rev-vdW-DF2 run on hexagonal Mn5Si3 finished: net moment = 0.17 μB per atom
DFT (r2SCAN) run on Ti2O3F2 (C2/c) finished: net moment = 0.00 μB per atom
vdW-DF-cx run on Y2TiNiSi2 (P-4m2) finished: net moment = 0.16 μB per atom
DFT (r2SCAN) run on MgHf2TiN4 (P3121) finished: net moment = 0.00 μB per atom
DFT (r2SCAN) run on PuMgBe2H8 (P-3) finished: net moment = 0.50 μB per atom
DFT (r2SCAN) run on Ba3SrRe2O9 (P63/m) finished: net moment = 0.00 μB per atom
DFT (r2SCAN) run on A-site-ordered perovskite SrCu3Sn4O12 finished: net moment = 0.15 μB per atom
r2SCAN+rVV10 run on ordered InSb0.25As0.75 (Pmn21) finished: net moment = 0.00 μB per atom
DFT (r2SCAN) run on VCrP4 (Cm) finished: net moment = 0.00 μB per atom
r2SCAN+rVV10 run on scandium orthoarsenate (ScAsO4) (I41/a) finished: net moment = 0.00 μB per atom
OFR2 run on Ni3Zn (I4/mmm) finished: net moment = 0.32 μB per atom
PBEsol+SOC run on FeSb2O6 (P-31m) finished: net moment = 0.45 μB per atom